compound, space group, method, "E_inv (r2SCAN, negative for inverted bands) [eV]"
LiZrAlC2, P2/m, r2SCAN with spin-orbit coupling, -0.40
Bi2GeSe4, R-3m, r2SCAN with spin-orbit coupling, 0.16